Computed values

Crystal & Symmetry & System & Theory & Remark & Result \\
\hline
orthorhombic MgS & Cmcm & - & LDA & - & effective mass of electrons 0.47 m_0 \\
rhombohedral InSbS$_{2}$ & R-3m & - & r2SCAN+rVV10 & - & unscreened Drude plasma energy 4.39 eV; smallest principal Drude plasma energy ħω_p 1.16 eV; lowest volume plasmon energy E$_{p}$ 16.72 eV; interband absorption onset energy 1.13 eV; α$_{s}$ (opaque sample) 52 % \\
tetragonal BeMgGe$_{2}$P$_{4}$ & I-4 & - & HSE06 & - & lowest zone-center optical phonon frequency (negative if imaginary) 125.0 1/cm \\
NbCrFe & Imma & - & r2SCAN + SOC & - & MAE per unit volume 0.54 MJ/m³; magneto-crystalline anisotropy energy E$_{MCA}$ 0.093 meV per magnetic atom \\
Sc2V2O7 & P-1 & (100) surface, ending in half a plane of O over O and V, from the bulk band edges & r2SCAN+U & - & surface ionization energy 5.8 eV \\
orthorhombic AlV$_{12}$Sb$_{3}$ & Pmmm & - & r²SCAN & - & cell volume per atom 15 Å3/atom \\
monoclinic EuBa$_{2}$Cl$_{7}$ & P2$_{1}$/c & - & r2SCAN+rVV10 & - & Eu local moment 6.16 μ_B \\
monoclinic Ir$_{4}$Sc$_{7}$La$_{3}$ & C2/m & - & r²SCAN & - & mean La Bader volume 24.9 Å^3; mean Sc Bader volume 14.8 Å^3; mean Ir Bader volume 36.7 Å^3 \\
tetragonal AlZn$_{2}$AgTe$_{4}$ & I-4 & - & HSE06 & - & calculated smallest direct gap 1.83 eV; calculated SOC-corrected band gap 1.57 eV; ρ 5.39 g/cc; energy above the convex hull of competing phases 13 meV atom⁻¹ \\
triclinic C$_{17}$H$_{12}$F$_{3}$NO$_{2}$ & P-1 & - & r2SCAN+rVV10 & - & calculated smallest direct gap 3.18 eV \\
rhombohedral B4C & R-3m & N on C's site, site 6c at 0 0 0.11, in the growth that favours it most & r2SCAN with HSE06 band edges & - & formation energy (E$_{F}$ = E$_{g}$/2) 2.73 eV \\
monoclinic InAgBaTe$_{3}$ & P2$_{1}$/m & - & r2SCAN+rVV10 & - & mean Ag Bader volume 22.1 Å^3; mean Ba Bader volume 28.9 Å^3; mean In Bader volume 24.1 Å^3; mean Te Bader volume 44.5 Å^3 \\
trigonal VNb$_{2}$Ba$_{3}$O$_{9}$ & P-3m1 & - & r²SCAN & - & largest atomic magnetic moment 1.80 μ_B; magnetisation μ$_{0M}$ 0.00 T; min(E$_{non}$-FM) − E$_{FM}$ -97 meV per magnetic atom \\
Ti3O & P312 & - & r²SCAN & - & average second-order on-site IFC of Ti atoms 186 N/m; average second-order on-site IFC of O atoms 183 N/m \\
tetragonal ZnLaSbO & P4/nmm & Li$_{Zn}$, in the growth that favours it most & r2SCAN with HSE06 band edges & Its formation energy is below zero at every Fermi level, so either the crystal takes up this defect in bulk, or a competing phase that would limit it isn't listed & formation energy (E$_{F}$ = E$_{g}$/2) -0.42 eV \\
tetragonal NbHf$_{2}$Si$_{2}$ & P4/mbm & - & Meep, on r2SCAN & - & wire-grid PER at 248 nm 34.8 dB; WGP transmission T (λ = 248 nm) 44 % \\
tetragonal GaInAs$_{2}$ & I-42d & As$_{i}$, in the growth that favours it most & r2SCAN+rVV10 with HSE06 band edges & further charges may be stable & formation energy (E$_{F}$ = E$_{g}$/2) 2.83 eV \\
tetragonal NbTaO$_{4}$ & I4$_{1}$md & - & r2SCAN shifted to the HSE06 gap & - & calculated onset–gap separation (E$_{onset}$ − E$_{gap}$) 0.35 eV; photon energy hν at the 10 per micron onset of direct absorption 1.71 eV; optical absorption coefficient for vertical transitions at a wavelength of 589 nm 35 per μm; ideal PCE at 0.5 μm absorber thickness (direct transitions only) 22.8 % \\
tetragonal Sn$_{3}$FeCa & I4mm & - & r2SCAN + SOC & - & orbital magnetic moment of calcium with spins along c -0.002 μ_B; m$_{L}$(Ca) with spins along the a direction -0.002 μ_B \\
LaYO2Te & I4mm & -2.4% biaxial strain in the (001) plane, other dimensions held & r2SCANh & - & calculated lowest direct band-gap energy E$_{dir}$ 3.214 eV \\
Sc3S4 & C2/m & - & r²SCAN & - & D(E) averaged from about 0.4 eV below to about 0.4 eV above E$_{F}$ 0.301 states/eV per atom \\
orthorhombic GeSi$_{3}$ & Pmmn & - & r²SCAN & - & calculated lowest direct band-gap energy E$_{dir}$ 0.911 eV \\
orthorhombic Pd$_{5}$Sb & Cmmm & - & r²SCAN & - & Fermi-level DOS including spin-orbit effects 0.54 per eV per atom \\
orthorhombic Al$_{5}$NiMg & Cmcm & - & r²SCAN & - & E$_{f}$ -0.2 eV atom⁻¹ \\